Ba₂Ag₄InGa₃ [P-4m2]
functional: DFT-r2SCAN
plasma frequency: 4.21 eV
Fermi-surface rms average of v_F: 5.10 ×10⁵ m/s
ρλ: 16.0 ×10⁻¹⁶ Ω m²
minimum plasma frequency: 3.09 eV
plasma frequency along the direction where it is highest: 4.66 eV
figure of merit ρλ along the optimal transport axis: 12.7 ×10⁻¹⁶ Ω m²

Zn₂MnTa₂O₈ [C2/c]
functional: r²SCAN+U
Pugh ratio (K/G): 2.79
speed of longitudinal sound waves: 5.36 km/s
shear sound velocity: 2.64 km/s
Debye velocity: 2.97 km/s
Debye temperature T_D: 391 K
κ_min: 1.2 W/(m·K)